Calculated properties

formula	symmetry	method	remark	result
orthorhombic B2 In1 V5	Immm	DFT (PBEsol)	-	enthalpy of formation -0.20 eV per atom
rhombohedral Al2 Mn1 O6 Ti1	R3	r2SCAN+U	-	highest spin moment in any atom-centred sphere 4.10 μB
TbMg(100) (Pm-3m)/CrO2(110) (P42/mnm) interface	-	r2SCAN+rVV10	-	work of separation W_sep 5.45 J m-2; shortest distance across the interface 2.11 Å; work function of TbMg minus that of CrO2 -3.18 eV
non-crystalline Se0.49Sb0.34Ge0.17	-	r2SCAN+rVV10	a learned potential made the glass	harmonic lattice specific heat C_V at 100 K 0.202 J/g·K; harmonic lattice specific heat C_V at 150 K 0.233 J/g·K; harmonic lattice specific heat C_V at 200 K 0.248 J/g·K; harmonic lattice specific heat C_V at 250 K 0.255 J/g·K; harmonic lattice specific heat C_V at room temperature 0.259 J/g·K; harmonic lattice specific heat C_V at 400 K 0.264 J/g·K